Crystal & Space group & System & experiment & Functional & Remark & Result \\
\hline
Ra3In2O6 & I4/mmm & - & - & r2SCAN & - & mean atomic volume 18.4 A^3/atom \\
Ba$_{2}$SrAlGe$_{2}$ & Ibam, orthorhombic & - & - & r2SCAN & - & E$_{f}$ -0.53 eV/atom \\
MgO & Fm-3m & N on O's site next to interstitial H & - & HSE06 & N_O–H_i(+4) may not be converged & binding energy (energy cost of separating the pair) for N$_{O}^{3+}$ + H$_{i}^{1+}$ → (N$_{O}$–H$_{i}$)$^{4+}$ -0.60 eV \\
Zn$_{2}$In$_{2}$S$_{5}$ & P6$_{3}$mc, hexagonal & - & - & r2SCAN+rVV10 & - & dω/dP of the highest-frequency phonon 5.3 cm-1/GPa; Grüneisen parameter of the highest-frequency mode 0.82; min. Grüneisen γ (modes ≥ 50 cm-1) 0.1; volumetric elastic modulus 63 GPa \\
Ba$_{3}$SrSSe$_{3}$ & Pmmm, orthorhombic & - & - & WC & doubtful: it includes the strain energy of another functional's geometry & mixing energy relative to Ba$_{4}$SSe$_{3}$ and Sr$_{4}$SSe$_{3}$ in the Pmmm structure 9.062 meV per atom \\
K$_{2}$Cu$_{3}$RhF$_{12}$ & P$\bar{1}$, triclinic & - & - & r2SCAN+U & - & energy above the ground-state hull 15 meV per atom; ρ$_{calc}$ 3.74 g cm⁻³ \\
Ba$_{3}$AlP$_{3}$ & Cmce, orthorhombic & - & - & r2SCAN+rVV10 & - & distance between the nearest aluminum and phosphorus atoms 2.41 angstrom; distance between the nearest barium and phosphorus atoms 3.21 angstrom \\
Y$_{6}$Pd$_{2}$C & P2$_{1}$/c, monoclinic & - & - & r2SCAN & - & Y 4d contribution to N(E$_{F}$) in states per eV per Y atom 1.16; Pd 4d contribution to N(E$_{F}$) in states per eV per Pd atom 0.15; C 2p contribution to N(E$_{F}$) in states per eV per C atom 0.16 \\
C$_{16}$H$_{16}$N$_{2}$ & Cc, monoclinic & - & - & HSE06 & - & calculated minimum direct energy gap 3.85 eV; calculated band gap in the presence of spin-orbit coupling 3.81 eV \\
Sr$_{6}$Ca$_{2}$Mg & P4$_{2}$/mnm, tetragonal & - & - & r2SCAN & - & Sr 4d contribution to N(E$_{F}$) in states per eV per Sr atom 1.07; Ca 3d contribution to N(E$_{F}$) in states per eV per Ca atom 0.66 \\
Fr$_{2}$Fe$_{2}$Cl$_{7}$ & Cm, monoclinic & - & - & r2SCAN+U+rVV10 shifted to the HSE06 gap & - & refractive index (589 nm, 20° from c) 1.74; index of refraction along b at a wavelength of 589 nm 1.75; principal refractive index at 589 nm (49° from a) 2.41 \\
BaMg$_{5}$Bi$_{4}$ & P$\bar{3}$m1, trigonal & Bi-site C (CBi), defect at 2d (1/3, 2/3, 0.4), optimal synthesis conditions for its formation & - & r2SCAN+rVV10 with HSE06 band edges & - & formation energy in the 0 charge state with the Fermi level at the valence band maximum 2.32 eV; formation energy in the -1 charge state with the Fermi level at the valence band maximum 2.33 eV \\
CuZnGaSe$_{3}$ & Cm, monoclinic & Ga vacancy defect (VGa), in the growth limit that most favours this defect & - & r2SCAN with HSE06 band edges & further charges may be stable & formation energy in the -2 charge state with the Fermi level at the valence band maximum 2.29 eV; formation energy in the -3 charge state with the Fermi level at the valence band maximum 3.46 eV \\
SrMg$_{2}$CuGa & I4mm, tetragonal & using the SrMg$_{2}$AuGa cell parameters & - & LDA & - & D(E) averaged from about 0.2 eV below to about 0.2 eV above E$_{F}$ 0.684 states/eV per atom \\
Mg$_{3}$Ga$_{5}$ & Cmcm, orthorhombic & - & - & r2SCAN & - & intensity reflection coefficient at 450 nm 73 %; intensity reflection coefficient at 550 nm 70 %; intensity reflection coefficient at 633 nm 67 %; intensity reflection coefficient at 650 nm 66 % \\
KNa$_{2}$SbO$_{4}$ & I$\bar{4}$2m, tetragonal & - & - & PET-OMAD-S (machine-learned potential) & without LO-TO splitting & maximum zone-center phonon frequency (no LO-TO splitting) 688 cm^-1 \\
C$_{13}$H$_{8}$BrI$_{2}$NO & P$\bar{1}$, triclinic & - & - & r2SCAN+rVV10 & - & distance between the nearest carbon and iodine atoms 2.09 angstrom \\
Mg$_{6}$Se$_{5}$S & C2/m, monoclinic & Mg self-interstitial (Mg$_{i}$), in the growth limit that most favours this defect & - & r2SCAN with HSE06 band edges & further charges may be stable & formation energy for E$_{F}$ in the middle of the band gap 1.21 eV \\
Nb$_{48}$NiSi$_{15}$ & P1, triclinic & dilute Ni dopant & - & r2SCAN & - & impurity solution enthalpy -0.01 eV; dissolution energy per dopant atom at saturation 0.70 eV; change in supercell volume induced by a single dopant atom -2.0 Å^3; vacancy–solute binding energy E$_{b}$ 0.05 eV \\
SnF$_{4}$(001) on an AgGaS$_{2}$(101) substrate & - & - & - & r2SCAN+rVV10 & - & work of separation per unit area 0.189 J/m2; shortest interfacial contact distance 2.57 angstrom; interfacial dipole shift 1.30 eV \\
Mg4VO5 & I4/m & - & - & r2SCAN+rVV10 & - & interband spacing to the next-higher band at the electron band edge 1.03 eV; minimum splitting between the top two valence bands near the VBM 0.00 eV; effective hole mass m$_{h}$* along the direction of smallest mass 15.87 mₑ; abs(E$_{v}$↑ − E$_{v}$↓) 0.00 eV; splitting between the top two valence bands at the VBM 0.00 eV \\
KCl(110) (rock salt structure) with a Pd(001) overlayer & - & - & - & r2SCAN+rVV10 with HSE06 band edges & - & barrier height Φ$_{Bn}$ 2.78 eV \\
Sr$_{2}$WMoO$_{6}$ & P2$_{1}$/c, monoclinic & - & - & r2SCAN+U & - & abs(m$_{spin}$) on W (SOC) 0.40 μ_B; abs(m$_{spin}$) on Mo (SOC) 1.62 μ_B \\
Rb3Ce2ThTe6 & C2/m & - & - & r2SCAN+rVV10 & - & E$_{f}$ -1.57 eV/atom \\
LiReO$_{2}$F$_{4}$ & P$\bar{4}$2$_{1}$m, tetragonal & - & - & r2SCAN and r2SCAN+rVV10 & - & refractive index for light polarized perpendicular to the c axis 1.621; refractive index for polarisation parallel to the c-axis 1.622 \\
silver antimony sulfide & Pnma, orthorhombic & - & AgSbS2 (miargyrite, C2/c): density = 5.25 g/cm³ & HSE06 & - & unit-cell parameter a 6.312 angstrom; unit-cell edge length b 3.887 angstrom; c 15.70 angstrom; ρ$_{calc}$ 5.067 g cm⁻³; mean NN distance 2.488 angstrom; min. internuclear distance 2.420 angstrom \\
Mg$_{4}$Pd$_{5}$Sn & P4/mmm, tetragonal & - & - & r2SCAN & - & mean net atomic charge of Mg from Bader analysis 1.58 e; mean net atomic charge of Pd from Bader analysis -1.37 e; mean net atomic charge of Sn from Bader analysis 0.50 e \\
Li$_{2}$MnP$_{2}$O$_{7}$ & P2$_{1}$/c, monoclinic & - & - & r2SCAN+U & - & site-averaged Mn spin moment (incl. induced contributions) 5 μ_B \\
Zr$_{3}$GeO$_{8}$ & C2/m, monoclinic & - & - & r2SCAN & doubtful & average lattice thermal conductivity at room temperature 6.680 W m⁻¹ K⁻¹; mean phonon thermal conductivity κ$_{ph}$ at room temperature, excluding phonon-isotope scattering 6.729 W m⁻¹ K⁻¹ \\
Cu$_{2}$(SO$_{4}$)$_{3}$ & C2/c, monoclinic & - & - & r2SCAN shifted to the HSE06 gap & - & calculated absorption onset relative to the band gap 0.06 eV; direct absorption onset at α = 10 μm⁻¹ 1.71 eV; α at 589 nm (direct transitions only) 52 per μm; theoretical maximum power conversion efficiency of a 0.5 μm thick solar cell from direct absorption 29.6 % \\
CaMgCd$_{4}$ & C2/m, monoclinic & - & - & r2SCAN & - & principal component of the electric field gradient at the calcium site -0.78 ×10²¹ V/m²; EFG asymmetry parameter η at the Ca site 0.03; Ca quadrupolar coupling constant C$_{Q}$ (absolute value) 0.766 MHz; highest ν$_{NQR}$(Ca) 0.164 MHz; principal component of the electric field gradient at the magnesium site -0.44 ×10²¹ V/m²; EFG asymmetry parameter η at the Mg site 0.03 \\
Rb$_{2}$K$_{2}$Ag$_{2}$AsP & P1, triclinic & P1 ordering, 67% unlike pairs & - & HSE06 & - & calculated bandgap 1.88 eV \\